{"formula": "ZnFeLa2O6", "sg": "R-3", "xc": "r2SCAN", "remark": "doubtful", "unit cell volume (hexagonal axes) [Å³]": 357.8, "number of atoms in the cell": 30}
{"formula": "InPt2Sb", "sg": "P-6m2", "xc": "r2SCAN+rVV10", "unit cell volume (4 atoms) [Å³]": 80.56}
{"formula": "AlCs2Cl5", "sg": "P4/mmm", "xc": "HSE06", "unit cell volume (Z = 1) [Å³]": 275.6}
{"formula": "Y2O3", "sg": "Pbcn", "xc": "r2SCAN", "volume of the conventional unit cell [Å³]": 282.0, "number of atoms in the cell": 20}
{"formula": "rocksalt TaC", "sg": "Fm-3m", "xc": "PBEsol", "unit cell volume (Z = 4) [Å³]": 87.73}
{"formula": "SnLaNaO4", "sg": "P4/nmm", "xc": "r2SCAN+D3(BJ)", "unit-cell volume [Å³]": 201.7, "number of atoms in the cell": 14}
{"formula": "ordered CuIn0.5Ga0.5Se2", "sg": "Ama2", "xc": "PBE", "cell volume (32 atoms) [Å³]": 774.1, "volume per atom [Å³]": 24.19}
{"formula": "LaKO2", "sg": "R-3m", "xc": "r2SCANh", "unit cell volume (hexagonal axes) [Å³]": 222.4, "number of atoms in the cell": 12}
{"formula": "Sn6Fe6Pr", "sg": "Cmcm", "xc": "PBE", "cell volume V (Z = 4) [Å³]": 932.4}
{"formula": "zincblende AlSb", "xc": "PET-MAD-S 1.6 (machine-learned potential)", "volume of the conventional unit cell (8 atoms) [Å³]": 236.5}
{"formula": "Cu2MgSiSe3S", "sg": "Cm", "xc": "HSE06", "cell volume V (16 atoms) [Å³]": 341.6}
{"formula": "GaTaC", "sg": "P4/nmm", "xc": "r2SCAN", "cell volume (Z = 2) [Å³]": 88.44}
{"formula": "Rh4Ni7H4", "sg": "I4/mmm", "xc": "r2SCAN", "unit cell volume (30 atoms) [Å³]": 277.5}
{"formula": "LaInTe2", "sg": "R3m", "xc": "LDA", "cell volume V (hexagonal axes) [Å³]": 416.8, "number of formula units Z": 3}
{"formula": "Al3AgAu2Ca3", "sg": "P-62m", "xc": "PET-OMAD-S (machine-learned potential)", "unit cell volume [Å³]": 188.5, "number of formula units Z": 1, "volume per atom [Å³]": 20.95}
{"formula": "Tl2CdGeTe4", "sg": "I-42m", "xc": "PBEsol", "conventional cell volume (Z = 2) [Å³]": 482.6}